Simulation summary

In₃GaSe₄ (indium gallium selenide) in R3m | PET-MAD-S 1.6+D3(BJ) (machine-learned potential) | volume of the conventional unit cell (hexagonal axes) 671.7 Å³ | number of formula units Z 3
LiGeBr₃ in Pna2₁ | r2SCAN+rVV10 | volume of the conventional unit cell 512.4 Å³ | number of formula units Z 4 | volume per atom 25.62 Å³
InAlB₂Sb₃P in Pmm2 | DFT (r2SCAN) | volume of the conventional unit cell (8 atoms) 180.3 Å³
Ca-Pt-Hg compound Ca₃Pt₈Hg in R3m | r2SCAN+rVV10 | volume of the conventional unit cell (hexagonal axes) 654.8 Å³ | number of formula units Z 3